Computed values

Compound & System & Method & Remark & Result \\
\hline
tin sitting on aluminum or gallium sites where the Al$_{0.25}$Ga$_{0.75}$N layer meets the underlying GaN(0001) & 2.85×10¹⁴/cm² & r2SCAN meta-GGA & - & relative energy (Ga site in bulk-like Al$_{0.25}$Ga$_{0.75}$N vs. main interface site) 0.06 eV \\
interstitial Na at the GaP/Si(001) interface & 1.69×10¹⁴/cm² & HSE06 hybrid DFT & - & ΔE (main interface site → interstitial site in Si interior) -0.01 eV; energy at an interstitial site in the interface with respect to the main interfacial site 0.00 eV; ΔE (main interface site → interstitial site in bulk GaP) 0.24 eV \\
substitutional Sb impurity (Ge or Si site) at the Si$_{0.5}$Ge$_{0.5}$-on-Si(001) interface & 1.69×10¹⁴/cm² & r2SCAN meta-GGA & the alloy is an ordered stand-in & energy change on moving the impurity from the main interface site to a substitutional site in the silicon interior -0.01 eV; substitutional dopant energy in the sixth silicon atomic layer from the interface, referenced to the primary interface site 0.00 eV; substitutional impurity energy in the third atomic plane of silicon, referenced to the principal interface site 0.00 eV; site energy when replacing a host atom in the second silicon atomic layer, with the main interface site taken as zero 0.02 eV; total energy with the impurity replacing Si in the first atomic layer of Si minus that with it at the main interface site 0.01 eV; energy change on moving the impurity from the main interface site to the Ge site in the second atomic layer of Si$_{0.5}$Ge$_{0.5}$ 0.02 eV \\
N substituting for Ge or Si at the Ge/Si(001) heterointerface & 1.69×10¹⁴/cm² & HSE06 hybrid DFT & another sort of site lies lower & energy change on moving the impurity from the main interface site to a substitutional site in the silicon interior 0.04 eV; substitutional impurity energy in the third atomic plane of silicon, referenced to the principal interface site 0.00 eV; energy at an interstitial site in the interface with respect to the main interfacial site -0.27 eV; site energy when replacing a host atom in the second silicon atomic layer, with the main interface site taken as zero 0.00 eV; energy change on moving the impurity from the main interface site to a substitutional site in the germanium interior 0.48 eV \\
NiSi$_{2}$(001)/Si(001) interface with C substituted for Si & 1.69×10¹⁴/cm² & r2SCAN meta-GGA & another sort of site lies lower; an idealized interface; this method failed its lab check & energy change on moving the impurity from the main interface site to a substitutional site in the silicon interior 0.02 eV; ΔE (substituting for Si in Si atomic layer 7, with respect to the main interfacial site) -0.03 eV; substitutional impurity energy in the third atomic plane of silicon, referenced to the principal interface site 0.00 eV; site energy when replacing a host atom in the second silicon atomic layer, with the main interface site taken as zero 0.36 eV; total energy with the impurity replacing Si in the first atomic layer of Si minus that with it at the main interface site 0.64 eV; relative energy (Ni site in bulk-like NiSi$_{2}$ vs. main interface site) 1.93 eV \\
Si-on-Si$_{0.75}$Ge$_{0.25}$(001) heterojunction with Bi incorporated on an interfacial Ge or Si lattice site & 1.66×10¹⁴/cm² & r2SCAN meta-GGA & the alloy is an ordered stand-in & relative energy (Si site in bulk-like Si$_{0.75}$Ge$_{0.25}$ vs. main interface site) 0.06 eV; relative energy (Ge site in bulk-like Si$_{0.75}$Ge$_{0.25}$ vs. main interface site) 0.01 eV; ΔE (replacing Si in Si$_{0.75}$Ge$_{0.25}$ atomic layer 6, with respect to the main interface site) 0.05 eV; relative energy (substituting for Ge in atomic layer 3 of Si$_{0.75}$Ge$_{0.25}$, vs. main interface site) 0.00 eV; energy change on moving the impurity from the main interface site to the Ge site in the second atomic layer of Si$_{0.75}$Ge$_{0.25}$ 0.00 eV; relative energy E$_{rel}$ at the silicon site in the 1st atomic plane of Si$_{0.75}$Ge$_{0.25}$ (main interface site taken as zero) 0.04 eV \\
substitutional S on the Si site at the C49-TiSi$_{2}$(021)/Si(110) interface & 1.19×10¹⁴/cm² & r2SCAN meta-GGA & another sort of site lies lower; the contact is strongly strained; an idealized interface; this method failed its lab check & energy change on moving the impurity from the main interface site to a substitutional site in the silicon interior 2.34 eV; ΔE (main interface site → interstitial site in Si interior) 2.44 eV; E(Si site, 5th atomic layer of Si) − E(main interface site) 2.24 eV; substitutional impurity energy in the third atomic plane of silicon, referenced to the principal interface site 1.54 eV; total energy with the impurity replacing Si in the first atomic layer of Si minus that with it at the main interface site 0.12 eV; energy at an interstitial site in the interface with respect to the main interfacial site -0.97 eV \\